compound, space group, theory, result
KNdO2, R-3m, PBE, "unit cell volume (hexagonal axes, 12 atoms) 213.8 Å³; volume per atom 17.82 Å³"
La6MoO12, #148, PBEsol, unit cell volume (hexagonal axes) 889.4 Å³; number of formula units Z 3; volume per atom 15.60 Å³
orthorhombic sodium tantalum oxide, #62, MACE-MPA-0+D3(BJ) (machine-learned potential), unit-cell volume 237.2 Å³; number of atoms in the cell 20
AgAlCaZn, #216, r2SCAN, volume of the conventional unit cell 306.4 Å³; number of formula units Z 4
Ir3Ni2, R-3m, r2SCAN, cell volume (hexagonal axes) 195.7 Å³; number of atoms in the cell 15
Bi4Cl4S2SeTe, #8, rev-vdW-DF2, cell volume V 714.3 Å³; number of atoms in the cell 24
brownmillerite dicalcium ferrite, -, AM05, unit cell volume 436.3 Å³; number of formula units Z 4
ordered W0.5Mo0.5Te2, #187, LDA, unit cell volume (6 atoms) 142.9 Å³
ClF3Ti, #221, PBEsol, unit-cell volume (5 atoms) 61.72 Å³
Ga2Pt5Zn, #65, r2SCAN, volume of the conventional unit cell 235.0 Å³; number of atoms in the cell 16
ordered InP0.25As0.5Sb0.25, #39, GFN1-xTB (tight binding), unit cell volume (32 atoms) 931.0 Å³
ordered Sn0.5Si0.5O2, #20, MACE-MPA-0 (machine-learned potential), conventional cell volume (24 atoms) 430.3 Å³